Calculated properties

## LaZnAl6 in P4/mmm
DFT-r2SCAN results
G: 42.2 GPa
Young's modulus E: 106 GPa
ν: 0.26
density ρ: 3.79 g/cc
bulk modulus B: 71.6 GPa
universal anisotropy: 0.26

## SnNb2O4 in R3m
r²SCAN+rVV10 results
G: 35 GPa
Young's modulus E: 89 GPa

## ThSb₂ in P4/nmm, tetragonal
r²SCAN+rVV10 results
G: 34.5 GPa
Young's modulus E: 90.6 GPa
ν: 0.31
density ρ: 8.93 g/cc
bulk modulus B: 79.6 GPa
universal anisotropy: 1.0

## Zr3Ni2RhAl3 in P-62m
DFT-r2SCAN results
G: 59.1 GPa
Young's modulus E: 157 GPa
ν: 0.33
density ρ: 6.48 g/cc
bulk modulus B: 151 GPa
universal anisotropy: 1.6

## Zn₃CoAl₈O₁₆ in P-4m2, tetragonal
r²SCAN+U results
G: 107 GPa
Young's modulus E: 276 GPa
ν: 0.28
density ρ: 4.57 g/cc
bulk modulus B: 212 GPa
universal anisotropy: 0.75

## KC₂O₂N₅ in P-1, triclinic
DFT-r2SCAN results
G: 8.1 GPa
Young's modulus E: 21.0 GPa
ν: 0.30
density ρ: 2.11 g/cc
bulk modulus B: 15.8 GPa
universal anisotropy: 2.8

## C24H20N2O6 in P-1
r²SCAN+rVV10 results
G: 5.7 GPa
Young's modulus E: 15.0 GPa
ν: 0.31
density ρ: 1.51 g/cc
bulk modulus B: 12.5 GPa
universal anisotropy: 5.8

## As₂S₅ in Fdd2, orthorhombic
r²SCAN+rVV10 results
G: 7 GPa
Young's modulus E: 17 GPa

## Mn3Ni2 in P4/mmm
DFT-r2SCAN results
G: 81.6 GPa
Young's modulus E: 202 GPa
ν: 0.24
density ρ: 7.28 g/cc
bulk modulus B: 127 GPa
universal anisotropy: 0.82

## pseudowollastonite-type BaGeO₃
DFT-r2SCAN results
G: 30.1 GPa
Young's modulus E: 77.9 GPa
ν: 0.29
density ρ: 4.68 g/cc
bulk modulus B: 60.9 GPa
universal anisotropy: 0.44
observed: BaGeO3 (hexagonal): density = 4.73 g/cm³

## Sc₃TiIn₄ in P4/mmm, tetragonal
DFT-r2SCAN results
G: 50.0 GPa
Young's modulus E: 123 GPa
ν: 0.23
density ρ: 6.21 g/cc
bulk modulus B: 77.2 GPa
universal anisotropy: 0.25

## Er2PtS in Cmcm
DFT-r2SCAN results
G: 49 GPa
Young's modulus E: 127 GPa